Calculated properties

orthorhombic MgZrGaAl [Pmmm] by r²SCAN => N(E_F) 0.26 per eV per atom
monoclinic NaCa₂OsO₆ [P2₁/c] by r²SCAN => N(E_F) 0.16 per eV per atom
Sr2Pd6Ge [P-3m1] by r²SCAN => N(E_F) 0.28 per eV per atom
monoclinic Ca₃Pd₃Ga₈ [C2/m] by r²SCAN => N(E_F) 0.29 per eV per atom
monoclinic NiRhO₄ [P2/m] by r2SCAN+U => N(E_F) 0.45 per eV per atom
FeInZrSe3 [Cmcm] by r²SCAN => N(E_F) 0.24 per eV per atom
monoclinic Ag₂SnSe₂ [C2/c] by r2SCAN+rVV10 => N(E_F) 0.022 per eV per atom
tetragonal ScTl [P4/mmm] by r²SCAN => N(E_F) 0.59 per eV per atom
Sc6PdGa2 [Immm] by r²SCAN => N(E_F) 0.59 per eV per atom
orthorhombic ordered LaAs₀.₂₅P₀.₇₅ [Cmmm] by r2SCAN+rVV10 => N(E_F) 0.017 per eV per atom
tetragonal Sc₂WRu₅Si₂ [P4/mbm] by r²SCAN => N(E_F) 0.083 per eV per atom
cubic Cu₃CoS₄ [P4̄3m] by r²SCAN => N(E_F) 0.43 per eV per atom
AgGeTeS [Cm] by r2SCAN+rVV10 => N(E_F) 0.17 per eV per atom
CaScTiIr2 [I-4m2] by r²SCAN => N(E_F) 0.53 per eV per atom
tetragonal Pd₂AuGa₂ [P4/mbm] by r²SCAN => N(E_F) 0.30 per eV per atom
orthorhombic BaNi₂P₂ [Fddd] by r²SCAN => N(E_F) 0.60 per eV per atom
tetragonal Nb₂PtBe₂ [P4/mbm] by r²SCAN => N(E_F) 0.44 per eV per atom
Ta3AsS3 [P63/m] by r²SCAN => N(E_F) 0.37 per eV per atom
Ti6Rh5Pt [Immm] by r²SCAN => N(E_F) 0.91 per eV per atom
tetragonal La₂Zn₄Ga₃Sn [P4̄m2] by r²SCAN => N(E_F) 0.31 per eV per atom
orthorhombic MoIr₂Ge₃ [Pmc2₁] by r²SCAN => N(E_F) 0.76 per eV per atom
orthorhombic ScNiRuAl [Pmmm] by r²SCAN => N(E_F) 0.20 per eV per atom
hexagonal Hf₅Al₃C [P6₃/mcm] by r²SCAN => N(E_F) 0.67 per eV per atom
monoclinic Y₄Pt₂In₅ [P2/m] by r²SCAN => N(E_F) 0.56 per eV per atom